Within r²SCAN+rVV10, Ba5Sb4Te3 in P-3m1, trigonal is found to have a conventional cell volume (Z = 1) of 477.5 Å³.
Within MACE-MPA-0 (machine-learned potential), MgZn2O3 in P3m1, trigonal is found to have a conventional cell volume of 147.8 Å³ and a number of formula units Z of 2.
Within SCAN+rVV10, BeHg3Te4 in I-42m, tetragonal is found to have a conventional cell volume of 486.0 Å³ and a number of formula units Z of 2.
Within SCAN+rVV10, InAs (indium arsenide) in P42/mnm, tetragonal is found to have a conventional cell volume (8 atoms) of 236.5 Å³.
Within DFT (r2SCAN), Y4Zr3O12 in P-1, triclinic is found to have a conventional cell volume of 251.9 Å³ and a number of formula units Z of 1.
Within r²SCAN+U, LiCoAlF6 in P312 is found to have a conventional cell volume of 90.18 Å³, a number of atoms in the cell of 9 and a volume per atom of 10.02 Å³.
Within DFT-PBEsol, Sr2CdPBi in Cmc21, orthorhombic is found to have a conventional cell volume of 593.2 Å³ and a number of formula units Z of 4.
Within MACE-MPA-0+D3(BJ) (machine-learned potential), PbCd3Se3Te in Pmm2, orthorhombic is found to have a conventional cell volume (Z = 1) of 264.9 Å³.
Within r²SCAN+U+rVV10, CoVO4 in I41md, tetragonal is found to have a conventional cell volume of 219.4 Å³ and a number of formula units Z of 4.
CuScO3 in R3c, rhombohedral was studied in DFT (r2SCAN), where its conventional cell volume (hexagonal axes) equals 312.3 Å³, its number of formula units Z equals 6 and its volume per atom equals 10.41 Å³.
Within r²SCAN+U, BiCoPtO6 in P-31c, trigonal is found to have a conventional cell volume of 203.0 Å³, a number of formula units Z of 2 and a volume per atom of 11.28 Å³.
Si2C2O in R-3m, rhombohedral was studied in DFT-PBE, where its conventional cell volume (hexagonal axes, 15 atoms) equals 154.3 Å³.
Within vdW-DF3-opt2, DyCuS2 in P3m1 is found to have a conventional cell volume of 79.88 Å³ and a number of atoms in the cell of 4.
CsAgMnO3 in Pbcm, orthorhombic was studied in r²SCAN+U, where its conventional cell volume equals 409.9 Å³ and its number of atoms in the cell equals 24.
TaP (tantalum phosphide) in P-62m, hexagonal was studied in SevenNet-0 (machine-learned potential) (remark: doubtful: it relaxed to a cell whose proportions differ from the given one's by over 8%), where its conventional cell volume equals 103.2 Å³, its number of atoms in the cell equals 6 and its volume per atom equals 17.20 Å³.
Within DFT (r2SCAN), BaPdSn3 in I4mm is found to have a conventional cell volume of 273.2 Å³ and a number of formula units Z of 2.